Simulation summary

At the PET-OMat-S (machine-learned potential) level, HT-TiPtGe (Pnma) shows a min. optical phonon freq. at Γ (imag. as negative) of 58.92 cm-1.